Calculated properties

formula; symmetry; method; unit cell volume (12 atoms) [Å³]; volume per atom [Å³]
Cu2SnS3; Imm2; PET-OMAD-S (machine-learned potential); 234.2; 19.52